Calculated properties

Na2MnAlH6 (space group No. 225) by r²SCAN -> unit cell volume (Z = 4) 336.8 Å³, volume per atom 8.420 Å³
Ni6FeIr (space group P-3m1) by r²SCAN -> volume of the unit cell (16 atoms) 180.4 Å³, volume per atom 11.28 Å³
ordered InP0.25Sb0.75 (space group No. 156) by PET-OMat-S (machine-learned potential) -> cell volume 271.8 Å³, number of atoms in the cell 8
CuAl3 (space group No. 139) by GGA-PBEsol -> cell volume V 118.4 Å³, number of formula units Z 2
TiGaB (space group No. 187) by MACE-MPA-0 (machine-learned potential) -> unit cell volume (3 atoms) 36.85 Å³
Mg2CdZnTe4 (space group No. 38) by r2SCAN+rVV10 -> unit cell volume 517.2 Å³, number of formula units Z 2
SiGe (space group R-3m) by PET-OMat-S (machine-learned potential) -> conventional cell volume (hexagonal axes) 263.4 Å³, number of formula units Z 6, volume per atom 21.95 Å³
NbMo3Se2Te6 (space group No. 156) by rVV10 -> volume of the conventional unit cell (Z = 1) 307.4 Å³, volume per atom 25.62 Å³
VCrMoMn3 (space group No. 139) by SevenNet-l3i5 (machine-learned potential) -> unit-cell volume (24 atoms) 291.5 Å³
Y6NiPd2 (space group No. 14) by r²SCAN -> cell volume V 475.7 Å³, number of atoms in the cell 18, volume per atom 26.43 Å³
Sc3SbTe2 (space group No. 12) by r2SCAN+rVV10 -> volume of the conventional unit cell (Z = 4) 605.3 Å³
WTe2MoO12 (space group No. 123) by MACE-MPA-0 (machine-learned potential) -> volume of the conventional unit cell (16 atoms) 225.5 Å³